HSE06 gives Al on Hf's site next to a vacancy of O in HfZrO4 [Pc] (an ordered alloy) a metastable triple acceptor level (2−/3−) above Ev of 5.19 eV and a metastable triple acceptor level (2−/3−) below Ec of 0.39 eV. HSE06 gives La_Al-Si_Al in alpha-aluminium oxide [R-3c] (remark: some electrons of La_Al–Si_Al(-3) may be the host's own) a metastable triple acceptor level (2−/3−) above Ev of 7.37 eV and a metastable triple acceptor level (2−/3−) below Ec of 0.74 eV. HSE06 gives Cl_O-F_O in m-zirconium oxide a metastable double acceptor level (−/2−) above Ev of 5.14 eV and a metastable double acceptor level (−/2−) below Ec of 0.07 eV. HSE06 predicts that Ti_Si-Vac_N in beta-trisilicon tetranitride has a metastable triple donor level (3+/2+) above Ev of 0.61 eV, a metastable triple donor level (3+/2+) below Ec of 5.16 eV, a metastable double donor level (2+/+) above Ev of 0.03 eV and a metastable double donor level (2+/+) below Ec of 5.75 eV. HSE06 predicts that F on O's site next to a vacancy of In in bixbyite In2O3 [Ia-3] (remark: the host may rearrange around F_O–v_In(+1)) has a metastable donor level (+/0) above Ev of 1.87 eV and a metastable donor level (+/0) below Ec of 0.73 eV. HSE06 predicts that Vac_Hf-Vac_O in orthorhombic hafnium dioxide [Pca21] (remark: v_Hf–v_O(-4) may not be converged) has a metastable transition level (4−/5−) above Ev of 5.82 eV and a metastable transition level (4−/5−) below Ec of 0.27 eV. r2SCAN gives Ca_Ga-Vac_Ga in hexagonal gallium mononitride (remark: Ca_Ga–v_Ga can rearrange into a lower defect) a metastable triple acceptor level (2−/3−) above Ev of 1.61 eV. r2SCAN gives N_O-Si_Y in C-type yttrium(III) oxide a metastable acceptor level (0/−) above Ev of 4.33 eV and a metastable double acceptor level (−/2−) above Ev of 3.96 eV. HSE06 predicts that a vacancy of O next to interstitial H in alpha-quartz SiO2 [P3221] (remark: v_O–H_i(+3) is lower with its parts further apart; v_O–H_i(+3) may not be converged) has a metastable triple donor level (3+/2+) above Ev of 3.17 eV and a metastable triple donor level (3+/2+) below Ec of 4.61 eV. HSE06 gives Se_As-Vac_As in zinc blende gallium monoarsenide [F-43m] (remark: the host may rearrange around Se_As–v_As(0); Se_As–v_As can rearrange into a lower defect) a metastable donor level (+/0) above Ev of 0.36 eV, a metastable donor level (+/0) below Ec of 0.99 eV, a metastable acceptor level (0/−) above Ev of 1.31 eV and a metastable acceptor level (0/−) below Ec of 0.04 eV.